DFT results

Compound, Symmetry, Functional, Remark, Result
Cs2PbCuF6, Fm-3m, r2SCAN, -, E_above_hull 29 meV per atom; cohesive energy 3.86 eV per atom; density 5.96 g/cm^3; formation enthalpy with spin-orbit coupling -2.484 eV per atom
Ce3PuO4Cl4, P4mm, r2SCAN+U, -, E_above_hull 1 meV per atom; density 6.35 g/cm^3
Rb3LaNp2O9, P-3m1, r2SCAN+U, -, E_above_hull 25 meV per atom; density 6.69 g/cm^3
Sr2BeO3, Cmce, r2SCAN, -, E_above_hull 15 meV per atom; cohesive energy 5.62 eV per atom; density 4.85 g/cm^3
AmMoO4Br, P-1, r2SCAN, -, E_above_hull 0.0 meV per atom; cohesive energy 5.37 eV per atom; density 6.13 g/cm^3; formation enthalpy with spin-orbit coupling -2.450 eV per atom
Rb2Pt3S4, Fmmm, r2SCAN+rVV10, -, E_above_hull 16 meV per atom; cohesive energy 4.42 eV per atom; density 6.69 g/cm^3; formation enthalpy with spin-orbit coupling -0.809 eV per atom
LiTlHg2I6, R-3, r2SCAN+rVV10, -, E_above_hull 52 meV per atom; cohesive energy 1.99 eV per atom; density 5.75 g/cm^3; formation enthalpy with spin-orbit coupling -0.551 eV per atom
KAg3S2, Fd-3m, r2SCAN, -, E_above_hull 17 meV per atom; cohesive energy 3.05 eV per atom; density 5.03 g/cm^3
ordered Hg0.2Cd0.8Se, P3m1, r2SCAN+rVV10, -, E_above_hull 7 meV per atom; cohesive energy 2.58 eV per atom; density 6.08 g/cm^3; formation enthalpy with spin-orbit coupling -0.625 eV per atom
C9H4BrN3S2, P21/c, r2SCAN+rVV10, -, E_above_hull 338 meV per atom; cohesive energy 5.16 eV per atom; density 2.04 g/cm^3
Rb2Ce2PuS6, C2/m, r2SCAN+rVV10, "One compound that might be among its lowest competing phases, CePu2S5 (structure by analogy, space group Pna2_1, with 32 atoms in its primitive cell), went uncalculated, so the energy above the hull may be too low", E_above_hull 23 meV per atom
Ba4AsI5, C2/m, r2SCAN+rVV10, -, E_above_hull 53 meV per atom; cohesive energy 3.83 eV per atom; density 4.40 g/cm^3; formation enthalpy with spin-orbit coupling -1.894 eV per atom